Task: estimate the r²SCAN+U+rVV10 shifted to the HSE06 gap result for Tl2CuCoO4 [Fddd].
Answer: refractive index at long wavelengths 2.29, electronic permittivity 5.25, refractive index at 589 nm 2.59, birefringence at long wavelengths 0.357, birefringence at 589 nm 0.858 and onset of direct absorption at 1 per μm 1.74 eV

Task: estimate the HSE06 + spin-orbit coupling result for PtSiS [Pca21].
Answer: undoped Seebeck coefficient (900 K) -272 μV/K